First-principles data

According to PBE+D3(BJ), a 2D form of monoclinic zirconium triselenide in P21/m (1 layer) has a cleaving energy of 0.43 J m-2.